First-principles data

PbSnS2 in R3m / r2SCAN+rVV10 / electron density-of-states effective mass 0.57 mₑ / electron effective mass in the lightest direction 0.15 mₑ / maximum directional electron effective mass 0.21 mₑ / vertical energy gap from the conduction band edge to the next band up 1.42 eV / hole DOS mass 0.31 mₑ / hole effective mass in the lightest direction 0.12 mₑ
Ti2HfCN2 in I4/mmm / PBEsol / lowest optical-branch frequency at the BZ center (negative for an imaginary mode) 187.7 cm⁻¹ / phonon contribution to the basal-plane electrical resistivity at room temperature 31.93 μΩ·cm / phonon resistivity ρph parallel to c at room temperature 17.58 μΩ·cm / EPC constant λ 0.786 / electronic MFP λe (T = 300 K) 3.699 nm
SrMg5Sn3 in Amm2 / r²SCAN / maximum zone-center phonon frequency without the nonanalytic correction 272 cm⁻¹ / min. optical phonon freq. 68 cm⁻¹ / in-phase vibration frequency of Sr and its periodic replicas 120 cm⁻¹
MnTlAs in P4/mmm / r²SCAN / calculated energy band gap 0.00 eV